Tm5AsS5 (C2/m) was studied in r²SCAN, where its cell volume equals 490.8 Å³, its number of atoms in the cell equals 22 and its volume per atom equals 22.31 Å³.
Cu2GaAlO4 (Pmma) was studied in PET-OMAD-S (machine-learned potential), where its cell volume equals 166.8 Å³, its number of formula units Z equals 2 and its volume per atom equals 10.42 Å³.
Within r²SCAN+rVV10, Mg3Rh2Sb4 (R3) is found to have a cell volume (hexagonal axes) of 1210 Å³, a number of formula units Z of 6 and a volume per atom of 22.41 Å³.
Mn2FeS3 (I-4m2) was studied in r²SCAN, where its cell volume equals 246.0 Å³ and its number of formula units Z equals 2.
Within PBEsol, Ti8Si (I4/mmm) is found to have a cell volume (Z = 2) of 286.8 Å³.
Li2VO3(OH) (P21) was studied in r²SCAN+D4, where its cell volume (32 atoms) equals 325.4 Å³.
Within PET-OMAD-S (machine-learned potential), IrPb (Pm-3m) is found to have a cell volume of 37.66 Å³ and a number of atoms in the cell of 2.
Within PET-OMat-S (machine-learned potential), CaCoF6 (R-3m) is found to have a cell volume (hexagonal axes) of 284.8 Å³, a number of formula units Z of 3 and a volume per atom of 11.86 Å³.
Within GFN1-xTB (tight binding), platinum(IV) selenide (Pa-3) is found to have a cell volume (12 atoms) of 241.6 Å³.
Within PBE, silicon(IV) oxide (I-4) is found to have a cell volume (Z = 8) of 395.0 Å³.
LuScTa2O8 (I-4m2) was studied in LDA, where its cell volume (24 atoms) equals 315.4 Å³.
Within OFR2, PtInSn (F-43m) is found to have a cell volume (12 atoms) of 262.2 Å³.
CsCu5S3 (Pmma) was studied in PBE, where its cell volume (Z = 2) equals 347.9 Å³.
Within r²SCAN, BaLa2O2 (P-3m1) is found to have a cell volume of 120.6 Å³, a number of atoms in the cell of 5 and a volume per atom of 24.13 Å³.
Within r²SCAN+rVV10, KNbSe2 (P21/m) is found to have a cell volume (Z = 2) of 183.9 Å³.
Within r²SCAN+D3(BJ), TaPt2SSe5 (P3m1) is found to have a cell volume (Z = 1) of 193.0 Å³.
Zr3Au (P4/mmm) was studied in r²SCAN, where its cell volume equals 86.19 Å³ and its number of formula units Z equals 1.
Within N12, Ti3Ru2Au (P4/mmm) is found to have a cell volume (6 atoms) of 90.56 Å³.
RuTi3Ni4Ge4 (P3m1) was studied in PET-OMat-S (machine-learned potential), where its cell volume (12 atoms) equals 165.7 Å³.
CdIn2Se2S2 (F-43m) was studied in r²SCAN+rVV10, where its cell volume equals 1381 Å³ and its number of atoms in the cell equals 56.
Within LDA, CdI2-type nickel(IV) oxide is found to have a cell volume of 27.72 Å³ and a number of formula units Z of 1.
Tl2TiBr6 (P21/c) was studied in r²SCAN+rVV10, where its cell volume (18 atoms) equals 537.5 Å³ and its volume per atom equals 29.86 Å³.
Cd7STe6 (R-3m) was studied in LDA, where its cell volume (hexagonal axes, 42 atoms) equals 1073 Å³ and its volume per atom equals 25.55 Å³.
tetragonal TlSe (I4/mcm) was studied in HSE06, where its cell volume (16 atoms) equals 475.0 Å³.